{"formula": "Ba2MnO3", "sg": "C2/c", "case": "neutral Mn vacancy, Mn-rich", "xc": "r2SCAN+U", "change of net moment [μB]": 3}
{"formula": "BaCrO4", "sg": "Pnma", "case": "neutral Cr vacancy, Cr-rich", "xc": "r²SCAN", "change of net moment [μB]": 0.0}
{"formula": "SrV13O18", "sg": "P1", "case": "neutral O vacancy defect (Va_O), 1a site (0.04, 0.46, 0.68), O-rich conditions", "xc": "r2SCAN+U", "change of net moment [μB]": 0.0}
{"formula": "Zn3P2S8", "sg": "P-4n2", "case": "neutral Zn vacancy defect (Vac_Zn), Zn-rich environment, lattice site 4h, frac. coords 0 0.5 0.02", "xc": "r²SCAN", "change of net moment [μB]": 0.0}
{"formula": "BaV4O9", "sg": "P2/c", "case": "neutral vanadium vacancy defect (Va_V), Wyckoff position 4g (0.43, 0.25, 0.05), V-rich limit", "xc": "r2SCAN+U", "change of net moment [μB]": 1}
{"formula": "Ba3W2O9", "sg": "R-3c", "case": "neutral Ba vacancy defect (Vac_Ba), barium-rich environment", "xc": "r²SCAN", "change of net moment [μB]": 0.0}
{"formula": "NiTa2O6", "sg": "P4_2/mnm", "case": "neutral Ni vacancy defect (Vac_Ni), nickel-rich environment", "xc": "r2SCAN+U", "change of net moment [μB]": 0.0}
{"formula": "Fe2BP3O12", "sg": "P6_3/m", "case": "neutral O vacancy defect (Vac_O), Wyckoff 12i, x = 0.16, y = 0.73, z = 0.58, oxygen-rich growth", "xc": "r2SCAN+U", "change of net moment [μB]": 0.0}
{"formula": "Ba2CrO4", "sg": "Pnma", "case": "neutral Cr vacancy defect (Vac_Cr), chromium-rich environment", "xc": "r2SCAN+U", "change of net moment [μB]": 0.0}